{"formula": "AgHg4SbSe3", "sg": "P-43m", "xc": "r2SCAN+rVV10", "unit-cell volume (9 atoms) [Å³]": 256.5}